compound & symmetry & system & theory & result \\
\hline
NiPt3 & P4/mmm & - & r²SCAN & first-neighbor distance r(Ni–Pt) 2.60 Å; nearest-neighbour spacing d(Pt–Pt) 2.74 Å \\
CuMg5O6 & C2/m & (10-1) surface & RPBE & energy of hydrogen adsorption with the revised Perdew–Burke–Ernzerhof (RPBE) functional -0.48 eV \\
Y3Ru2Cu & P4/mmm, tetragonal & - & r²SCAN & volume-normalized absorption cross section of a small nanosphere in water (400–700 nm) 21 μm²/μm³; volume-normalized absorption cross section of a small nanosphere in water (700–1350 nm) 6.2 μm²/μm³ \\
Pm (0001)/ZrS2 (0001) stack & - & - & r²SCAN+rVV10 & shortest interfacial contact distance 2.77 Å; dipole-induced potential shift at the interface -2.05 eV \\
Ba2Au6SnSb & C2/m, monoclinic & - & r²SCAN & main component Vzz of the EFG tensor at Ba 1.06 ×10²¹ V/m²; absolute value of eQV_zz/h at the barium nucleus 6.02 MHz; maximum barium nuclear quadrupole resonance (NQR) frequency 3.03 MHz; main component Vzz of the EFG tensor at Sn -7.08 ×10²¹ V/m²; η of the EFG at Sn 0.87 \\
Li5Ni2Si2 & P-3m1, trigonal & - & r²SCAN & atomic volume 12.8 Å³/atom \\
Ag2CuTaTe4 & P-42m, tetragonal & - & HSE06 & calculated band gap 1.75 eV \\
PdP2O6 & Pmna, orthorhombic & +3% uniaxial deformation along [100], cell otherwise fixed & HSE06 & calculated band gap 3.90 eV \\